Compound & Space group & Functional & Result \\
\hline
In₄GaNAs₄ & Imm2, orthorhombic & LDA & volume of the conventional unit cell (Z = 2) 474.9 Å³ \\
Cs₂KWF₆ & Fm3̄m, cubic & PET-MAD-S 1.6 (machine-learned potential) & volume of the conventional unit cell (Z = 4) 768.8 Å³ \\
PdTl₂ & I4/mmm, tetragonal & r²SCAN & volume of the conventional unit cell 138.7 Å³; number of formula units Z 2 \\
EuOI & P4/nmm, tetragonal & r2SCAN+D3(BJ) & volume of the conventional unit cell 147.6 Å³; number of formula units Z 2 \\
TaSe2 & P21/c & r²SCAN & volume of the conventional unit cell 276.2 Å³; number of atoms in the cell 12 \\
NaNbO3 & R3c & r²SCAN & volume of the conventional unit cell (hexagonal axes, 30 atoms) 359.2 Å³ \\
NdTaO4 & P21/c & HSE & volume of the conventional unit cell 317.3 Å³; number of formula units Z 4 \\
HgGa₄P₄Se & R3m, rhombohedral & HSE & volume of the conventional unit cell (hexagonal axes, 30 atoms) 654.3 Å³ \\
YWAs₃ & P2₁/m, monoclinic & MACE-MPA-0 (machine-learned potential) & volume of the conventional unit cell 300.8 Å³; number of atoms in the cell 10; volume per atom 30.08 Å³ \\
Li₂AgBr₃ & Imm2, orthorhombic & r2SCAN+rVV10 & volume of the conventional unit cell (Z = 2) 311.0 Å³ \\
denningite-type MnTe₂O₅ & - & r2SCAN+U & volume of the conventional unit cell 1007 Å³; number of formula units Z 8 \\
VNb₅Sn₂ & P4̄m2, tetragonal & PET-OMat-S (machine-learned potential) & volume of the conventional unit cell 147.5 Å³; number of atoms in the cell 8; volume per atom 18.44 Å³ \\
Au₂GaSn₂ & Cmc2₁, orthorhombic & HSE & volume of the conventional unit cell (Z = 4) 484.4 Å³ \\
AuSnAs & C2, monoclinic & optB88-vdW & volume of the conventional unit cell 315.9 Å³; number of formula units Z 4; volume per atom 26.33 Å³ \\
HfPd₄Te₅Se₅ & P3m1, trigonal & rev-vdW-DF2 & volume of the conventional unit cell 349.3 Å³; number of atoms in the cell 15 \\
Ba₈Au₂P₂TeSeS₂ & Pm, monoclinic & r²SCAN & volume of the conventional unit cell 586.9 Å³; number of formula units Z 1; volume per atom 36.68 Å³ \\
YbI₂ & Cmce, orthorhombic & GGA-PBE & volume of the conventional unit cell (Z = 4) 563.3 Å³; volume per atom 46.94 Å³ \\
Ga₂Al₂BAs₅ & R3m, rhombohedral & LDA & volume of the conventional unit cell (hexagonal axes) 615.9 Å³; number of atoms in the cell 30 \\
Sc3Ir2Cu & P2/m & r²SCAN & volume of the conventional unit cell 100.7 Å³; number of formula units Z 1; volume per atom 16.79 Å³ \\
LiBaH3 & Pm-3m & PET-MAD-S 1.6 (machine-learned potential) & volume of the conventional unit cell 63.45 Å³; number of formula units Z 1 \\
PtRh2Al4 & Cmmm & r²SCAN & volume of the conventional unit cell (Z = 2) 208.4 Å³ \\
Ag₂In & Pmm2, orthorhombic & GGA-PBE & volume of the conventional unit cell (12 atoms) 242.5 Å³ \\
HfPd₄Ga₃ & R3̄m, rhombohedral & WC & volume of the conventional unit cell (hexagonal axes) 367.6 Å³; number of formula units Z 3; volume per atom 15.32 Å³ \\
ordered BeSe₀.₇₅S₁.₂₅ & P1, triclinic & r²SCAN & volume of the conventional unit cell 230.0 Å³; number of atoms in the cell 12 \\